WCo2 (C2/m)
functional: HISS
D(E) averaged from about 0.2 eV below to about 0.2 eV above EF: 0.516 states/eV per atom

Zn2AgY3 (#123)
functional: HSE06 hybrid DFT
D(E) averaged from about 0.2 eV below to about 0.2 eV above EF: 0.666 states/eV per atom
VRH shear modulus G: 34.86 GPa
Young's modulus (Voigt–Reuss–Hill average): 88.35 GPa
elastic tensor component C11: 94.95 GPa
elastic tensor component C12: 48.46 GPa
elastic tensor component C13: 46.19 GPa

B20 PtAl (P213), +0.5% uniaxial strain along [110]
functional: HSEsol
D(E) averaged from about 0.2 eV below to about 0.2 eV above EF: 0.149 states/eV per atom
E_strain: 0.249 meV atom⁻¹
uniaxial tensile stress (negative in compression): 1.157 GPa

SnAlSc6 (#123), [001]–[100] shear strain: +3%
functional: HSE06 hybrid DFT
remark: doubtful: the cells may differ in a second way, such as a distortion that only some of them made, so their differences needn't come from the stated change
D(E) averaged from about 0.2 eV below to about 0.2 eV above EF: 1.178 states/eV per atom
E_strain: 1.830 meV atom⁻¹
shear stress τ: 1.365 GPa